First-principles data

TiMo (R-3m) was studied in WC, where its volume of the conventional unit cell (hexagonal axes) equals 95.09 Å³, its number of formula units Z equals 3 and its volume per atom equals 15.85 Å³.
AgScTe₂ (No. 122) was studied in HSE06, where its volume of the conventional unit cell (Z = 4) equals 548.7 Å³.
NbCoP2 (Pnma) was studied in r2SCAN, where its volume of the conventional unit cell (Z = 4) equals 215.7 Å³ and its volume per atom equals 13.48 Å³.
Within r2SCAN, TaNbMoAl (No. 99) is found to have a volume of the conventional unit cell (4 atoms) of 67.13 Å³.